{"formula": "orthorhombic NbS (niobium monosulfide)", "sg": "Cmcm, orthorhombic", "xc": "DFT-PBEsol", "cell volume V (Z = 4) [Å³]": 121.0, "volume per atom [Å³]": 15.12}
{"formula": "orthorhombic ScCu4Ga", "sg": "Cmmm, orthorhombic", "xc": "DFT (LDA)", "unit cell volume (12 atoms) [Å³]": 161.5}
{"formula": "SrSc2NbO6", "sg": "R32", "xc": "DFT-PBEsol", "unit cell volume (hexagonal axes, Z = 3) [Å³]": 375.4}
{"formula": "pyrite-type osmium ditelluride", "xc": "B3LYP", "unit-cell volume (12 atoms) [Å³]": 277.8}
{"formula": "wurtzite SiGe", "sg": "P63mc", "xc": "DFT (LDA)", "unit cell volume [Å³]": 82.27, "number of atoms in the cell": 4}
{"formula": "rhombohedral RhPt2Al4", "sg": "R-3m, rhombohedral", "xc": "DFT-HSE06", "unit cell volume (hexagonal axes) [Å³]": 315.2, "number of formula units Z": 3, "volume per atom [Å³]": 15.01}
{"formula": "Nb3W5", "sg": "C2", "xc": "DFT-PBEsol", "volume of the unit cell (16 atoms) [Å³]": 260.0, "volume per atom [Å³]": 16.25}
{"formula": "monoclinic Cs2CeSnSe4", "sg": "P2/m, monoclinic", "xc": "r2SCAN+rVV10", "unit cell volume (8 atoms) [Å³]": 268.6}
{"formula": "trigonal Pb2TeBr2", "sg": "P-3m1, trigonal", "xc": "HSEsol", "cell volume [Å³]": 176.0, "number of atoms in the cell": 5, "volume per atom [Å³]": 35.20}
{"formula": "hexagonal Cs3FBr2", "sg": "P-6m2, hexagonal", "xc": "DFT-r2SCAN", "unit-cell volume (6 atoms) [Å³]": 244.2, "volume per atom [Å³]": 40.71}
{"formula": "tetragonal NaAgCl2", "sg": "P4/mmm, tetragonal", "xc": "DFT (LDA)", "unit cell volume (4 atoms) [Å³]": 78.52}
{"formula": "triclinic BeAg2GeTe3Se", "sg": "P1, triclinic", "xc": "DFT-PBEsol", "conventional cell volume [Å³]": 211.0, "number of formula units Z": 1}